First-principles data

## Mg5Rh4In (P4/mmm, No. 123)
r2SCAN results
energy above the convex hull: 68 meV/atom
cohesive energy per atom: 3.70 eV atom⁻¹
DOS at E_F: 0.41 per eV per atom
unrenormalised electronic heat capacity coefficient: 9.6 mJ/(mol K²)
density ρ: 6.68 g/cm^3

## Fe5Pd6Au (Immm, No. 71)
r2SCAN results
energy above the convex hull: 17 meV/atom
cohesive energy per atom: 4.40 eV atom⁻¹
DOS at E_F: 0.55 per eV per atom
unrenormalised electronic heat capacity coefficient: 15.5 mJ/(mol K²)
density ρ: 10.88 g/cm^3
formation energy per atom including spin-orbit coupling: -0.121 eV atom⁻¹

## RhPdAs (P4/nmm)
r2SCAN results
energy above the convex hull: 0.0 meV/atom
cohesive energy per atom: 4.63 eV atom⁻¹
DOS at E_F: 0.14 per eV per atom
unrenormalised electronic heat capacity coefficient: 0.96 mJ/(mol K²)
density ρ: 10.12 g/cm^3

## La2NiPtC (P4/mmm)
r2SCAN results
energy above the convex hull: 77 meV/atom
cohesive energy per atom: 5.78 eV atom⁻¹
DOS at E_F: 0.47 per eV per atom
unrenormalised electronic heat capacity coefficient: 5.55 mJ/(mol K²)
density ρ: 8.85 g/cm^3
formation energy per atom including spin-orbit coupling: -0.602 eV atom⁻¹

## ordered Hf0.25Zr0.75Zn (P4/mmm, No. 123)
r2SCAN results
energy above the convex hull: 8 meV/atom
cohesive energy per atom: 3.97 eV atom⁻¹
DOS at E_F: 0.17 per eV per atom
unrenormalised electronic heat capacity coefficient: 0.80 mJ/(mol K²)
density ρ: 8.16 g/cm^3
formation energy per atom including spin-orbit coupling: -0.302 eV atom⁻¹

## Ti2IrZn (Cmcm, No. 63)
r2SCAN results
energy above the convex hull: 49 meV/atom
cohesive energy per atom: 5.08 eV atom⁻¹
DOS at E_F: 0.80 per eV per atom
unrenormalised electronic heat capacity coefficient: 7.56 mJ/(mol K²)
density ρ: 9.82 g/cm^3
formation energy per atom including spin-orbit coupling: -0.591 eV atom⁻¹

## La3Cu3Zn (Cmcm)
r2SCAN results
energy above the convex hull: 28 meV/atom
cohesive energy per atom: 3.76 eV atom⁻¹
DOS at E_F: 0.91 per eV per atom
unrenormalised electronic heat capacity coefficient: 15.05 mJ/(mol K²)
density ρ: 7.06 g/cm^3

## YPdAl (Pbcm, No. 57)
r2SCAN results
energy above the convex hull: 34 meV/atom
cohesive energy per atom: 4.82 eV atom⁻¹
DOS at E_F: 0.66 per eV per atom
unrenormalised electronic heat capacity coefficient: 4.65 mJ/(mol K²)
density ρ: 6.18 g/cm^3